First-principles data

Crystal  Symmetry  Theory  Maximum polar-mode LO frequency ωLO [cm⁻¹]
PrBi2O4Cl  P4/mmm  r2SCAN  527
BaCa2Bi2  P-3m1  r2SCAN and r2SCAN+rVV10  180
yttrium oxyselenide  P63/mmc  r2SCAN  566
La3NiInS7  P63  r2SCAN and HSE06  370
KGa3  I-4m2  r2SCAN  285
Pb2Ti4O9F2  C2/m  r2SCAN  942
MgCdS2  Pna21  r2SCAN  397
Cs4SrSn3Se9  R3  r2SCAN and r2SCAN+rVV10  265
SrCuSbOSe2  P21/m  r2SCAN  639
Zr3SnO8  I-42m  r2SCAN  746
AgIn4GaSe8  P-42m  r2SCAN and r2SCAN+rVV10  254
lutetium sesquioxide  Ia-3  r2SCAN  617
monoclinic CsSnCl3  P21/c  r2SCAN and r2SCAN+rVV10  287
Nd2NCl3  Pbcn  r2SCAN  569
Zn3(AsO4)2  P21/c  r2SCAN  914
Ba2MgAsP  Cmc21  r2SCAN and r2SCAN+rVV10  297
AlCr2VO6  R3  r2SCAN+U and HSE06  779
LiPr2OsO6  P21/c  r2SCAN and HSE06  689
WMo2Te6  P-6m2  r2SCAN and r2SCAN+rVV10  293
O3-NaVS2  -  r2SCAN+U and HSE06  381
SrZrTeO6  P-31c  r2SCAN  720
Zr2Ni2AlBi  I-42d  r2SCAN  310
Sr4FeRuO8  Cmmm  r2SCAN+U and HSE06  756
manganese(II) chromite  Fd-3m  PBEsol+U  675